Calculated properties

titanium vanadium oxide Ti2VO4 (space group C2/m, monoclinic), temperature: 300 by Boltzmann equation in r2SCAN+U (remark: without scattering by spins) → average lattice thermal conductivity at 300 K (r2SCAN+U) 18.72 W/(m K), κ_lat along the lowest-conductivity axis (T = 300 K, BTE, r²SCAN+U) 13.92 W/(m K), r2SCAN+U Boltzmann-transport phonon thermal conductivity anisotropy factor (highest/lowest direction) at T = 300 K 1.58